Compound  Theory  Remark  Result
crystalline Ti3Mo on top of Al2O3, with 2 O/nm² at the interface  r²SCAN  a learned potential made the glass  metal work function after separation from the dielectric 4.130 eV; work per unit area to separate the interface without relaxation 3.205 J/m2
crystalline Nb3Au on top of HfO2, with 4.5 O/nm² at the interface  r²SCAN  a learned potential made the glass  metal work function after separation from the dielectric 4.751 eV; work per unit area to separate the interface without relaxation 2.456 J/m2
largely disordered CaZn on top of HfO2, with 7 O/nm² at the interface  r²SCAN  a learned potential made the glass  metal work function after separation from the dielectric 2.847 eV